First-principles data

V2NiAs3 in C2/m by r²SCAN => volume of the conventional unit cell (Z = 4) 371.0 Å³
Cu3CdO4 in Pm-3n, no. 223 by r²SCAN+U => cell volume 171.0 Å³, number of atoms in the cell 16, volume per atom 10.69 Å³